{"compound": "Hf₂₄AlGe₁₅", "space_group": "Imm2, orthorhombic", "method": "r2SCAN", "net magnetic moment [μB per formula unit]": 0.00}
{"compound": "Ni₃ZnN", "space_group": "Cmcm, orthorhombic", "method": "r2SCAN", "magnetic moment [μB/formula unit]": 0.00}
{"compound": "HoCoC", "space_group": "P42/mmc", "method": "r2SCAN", "remark": "4f moments left out", "magnetic moment per formula unit [μB]": 0.00}
{"compound": "MgFePt₆", "space_group": "Fm-3m, cubic", "method": "r2SCAN", "total magnetic moment [μB/formula unit]": 0.00}
{"compound": "Fe5Al8", "space_group": "R-3m", "method": "r2SCAN", "net moment per formula unit [μB]": 0.00}
{"compound": "PtInF₆", "space_group": "C2/m, monoclinic", "method": "r2SCAN+rVV10", "total magnetic moment [μB/formula unit]": 1.00}
{"compound": "Pd4Co3CuO8", "space_group": "R-3m", "method": "r2SCAN", "remark": "another spin order may be lower", "net magnetic moment per formula unit [μB]": 1.61}
{"compound": "Ca2ZrNbSb2", "space_group": "P-4m2", "method": "r2SCAN", "net magnetic moment [μB per formula unit]": 0.00}
{"compound": "IrCoAl₂", "space_group": "P4/mmm, tetragonal", "method": "PBE", "magnetic moment [μB per formula unit]": 0.24}
{"compound": "Cs2LiTaO4", "space_group": "Pca21", "method": "PBE0", "magnetic moment per formula unit [μB]": 0.00}
{"compound": "Co₄Si", "space_group": "I4/m, tetragonal", "method": "WC", "net moment [μB per formula unit]": 4.56}
{"compound": "Ti2CoCu", "space_group": "P4/mmm", "method": "optB88-vdW", "net moment [μB/formula unit]": 0.42}